Crystal; Symmetry; System; Functional; Remark; Result
rock-salt RbH; Fm-3m; -; r²SCAN+rVV10; without LO-TO splitting; highest-frequency Γ mode without LO–TO splitting 469 cm-1
As2Se3; P-1; holes; r²SCAN + spin-orbit coupling; -; "900 K Seebeck coefficient when doped to 1e+18 carriers per cubic centimeter 652 μV K⁻¹; 900 K Seebeck coefficient when doped to 1e+19 carriers per cubic centimeter 456 μV K⁻¹; 900 K Seebeck coefficient when doped to 1e+20 carriers per cubic centimeter 261 μV K⁻¹; 900 K Seebeck coefficient when doped to 1e+21 carriers per cubic centimeter 93 μV K⁻¹"
Mg2ZnN2; #139; -1% uniaxial strain along [100]; TM; -; cell volume per atom 11.7 Å³/atom
Ti2Pd; -; slab model of the (101) surface, about 12 Å thick; HISS; -; work function φ 3.16 eV
Sn2ZrTiS4Se4; C2/m; -; rVV10; -; density of states N(E) averaged over approximately EF ± 0.4 eV 0.323 states/eV per atom
ZrNi2Si2; #139; +1.2% biaxial strain in the (001) plane; SevenNet-l3i5 (machine-learned potential); -; "strain energy 2.333 meV atom⁻¹; average in-plane stress (σxx + σyy)/2 (tensile > 0) 2.204 GPa"
Ba6Nb2O11; #1; valence-band holes; HSE06 + spin-orbit coupling; The holes are so heavy that they may hop rather than move in bands, which the calculation assumes; "900 K Seebeck coefficient when doped to 1e+18 carriers per cubic centimeter 789 μV K⁻¹; 900 K Seebeck coefficient when doped to 1e+19 carriers per cubic centimeter 591 μV K⁻¹; 900 K Seebeck coefficient when doped to 1e+20 carriers per cubic centimeter 392 μV K⁻¹; 900 K Seebeck coefficient when doped to 1e+21 carriers per cubic centimeter 190 μV K⁻¹"
Mg2TaAlB8; P6/mmm; -; r²SCAN; -; theoretical SOC-corrected band gap 0.00 eV
LaAgIn6; #123; -; r²SCAN; -; theoretical density 7.37 g cm⁻³
CdSnSbP; #24; at 300 K; r²SCAN+rVV10; -; "κL along a 5.4 W/(m·K); κph ∥ b 6.5 W/(m·K); κL along c 5.1 W/(m·K)"
Zr9Mo4Fe; P63/mmc; -; r²SCAN; -; "modulus of rigidity (G) 35.2 GPa; elastic modulus 96.2 GPa; negative ratio of transverse to axial strain 0.37; theoretical density 7.42 g cm⁻³; modulus of hydrostatic compression 120 GPa; elastic anisotropy index Aᵁ 0.04"
Nb2Co; #140; +3% biaxial strain in the (110) plane, other dimensions held; PET-OMAD-S (machine-learned potential); -; lowest optical phonon frequency at Γ (imaginary shown as negative) 94.58 cm-1
SnGeSi3; #166; substitutional antimony impurity at the tin site (SbSn), 1 in 6; r²SCAN; -; "lattice constant a 4.043 Å; cell length c 49.50 Å; average nearest-neighbor distance at the 4-coordinate dopant site 2.584 Å; ΔV/V (per-atom volumes) -0.170 %"
Y6InP2Se3; #12; -; r²SCAN; -; ρ × λ (worst axis) 37.3 ×10⁻¹⁶ Ω m²
Na2YIrO6; #14; -; r²SCAN; -; "PDOS(EF) of yttrium 4d orbitals per eV per atom of Y 0.065; PDOS(EF) of iridium 5d orbitals per eV per atom of Ir 1.51; PDOS(EF) of oxygen 2p orbitals per eV per atom of O 0.44"
RbLiGeF6; #149; -; BEEF-vdW; -; "Voigt–Reuss–Hill shear modulus 12.34 GPa; VRH Young's modulus 32.15 GPa; C11 48.66 GPa; C12 21.37 GPa; C13 16.47 GPa"